formula, space group, method, remark, net magnetic moment [μB/formula unit]
CsInB2N2, #5, r²SCAN+rVV10, -, 0.00
Cs2Mn3ZrF12, R-3m, DFT (r2SCAN), another spin order may be lower, 5.00
Ni5Au4, I4/mmm, BEEF-vdW, another spin order may be lower, 1.88
TlNbSe3, P63mc, r²SCAN+rVV10, -, 0.00
MgMnV(PO4)2F2, #2, DFT (r2SCAN), -, 0.00
BeGeN2, #33, DFT (r2SCAN), -, 0.00
ScVTe10, #38, PBE+D3(BJ), another spin order may be lower, 0.81
HfCd8Zn7Si16P32, #82, DFT (r2SCAN), -, 2.00